{"compound": "Ag2SnPbBr6", "space_group": "Cm", "method": "r²SCAN", "remark": "doubtful", "electron effective mass [m₀]": 0.67}
{"compound": "K2Li2ZrSe4", "space_group": "C2/m", "method": "r²SCAN", "electron effective mass [m₀]": 0.57}
{"compound": "Ba2CuO2F", "space_group": "R-3m", "method": "HSE", "remark": "doubtful", "electron effective mass [m₀]": 1.23}
{"compound": "Sr3Th2HfP6", "space_group": "C2/m", "method": "r²SCAN+rVV10", "electron effective mass [m₀]": 0.26}
{"compound": "ordered Sc0.5Al0.25In0.25N", "space_group": "Pm", "method": "GGA-PBEsol", "electron effective mass [m₀]": 0.33}
{"compound": "Cs2Tl2PtO6", "space_group": "C2/m", "method": "r²SCAN", "electron effective mass [m₀]": 0.67}
{"compound": "Si-I", "experiment": "electron mass 1.1 m_e (mean value)", "method": "r²SCAN", "electron effective mass [m₀]": 0.28}
{"compound": "Mg6GeO8", "space_group": "Fm-3m", "method": "TPSS", "electron effective mass [m₀]": 0.35}
{"compound": "C14H16F2O2", "space_group": "P-1", "method": "r²SCAN+rVV10", "electron effective mass [m₀]": 5.30}
{"compound": "Rb2NaIrCl6", "space_group": "P-3m1", "method": "r²SCAN+rVV10", "electron effective mass [m₀]": 1.40}
{"compound": "HgSb2S4", "space_group": "C2/m", "method": "r²SCAN+rVV10", "electron effective mass [m₀]": 0.40}
{"compound": "HfTi3O8", "space_group": "Immm", "system": "-0.8% uniaxial strain along [100]", "method": "HSE", "remark": "doubtful", "electron effective mass [m₀]": 1.00}